Calculated properties

| Compound | Space group | Functional | Result |
|---|---|---|---|
| ScAu₂Zn₄ | P4₂/mnm | DFT-r2SCAN | interband ε2 (0.5 eV) 96; interband ε2 (0.75 eV) 54; interband ε2 (1 eV) 42; interband ε2 (1.25 eV) 29; interband ε2 (1.5 eV) 25; interband ε2 (2 eV) 19 |
| TiMo₄Al | C2/m | DFT-r2SCAN | plasma frequency 4.29 eV; rms Fermi velocity 3.80 ×10⁵ m/s; resistivity times mean free path 10.7 ×10⁻¹⁶ Ω m²; lowest plasma frequency 3.41 eV; highest plasma frequency 4.91 eV; resistivity times mean free path along best axis 8.45 ×10⁻¹⁶ Ω m² |
| BaVO₂(PO₄) | P2₁/c | DFT-r2SCAN | rms displacement at 298 K (P, a) 0.097 Å; rms displacement at 298 K (P, b) 0.075 Å; rms displacement at 298 K (P, c) 0.076 Å; rms displacement at 298 K (O, a) 0.116 Å; rms displacement at 298 K (O, b) 0.098 Å; rms displacement at 298 K (O, c) 0.105 Å |
| Sr₅MgSe₆ | C2/m | DFT-r2SCAN | mean distance from Se to its 6 nearest neighbours 3.081 Å |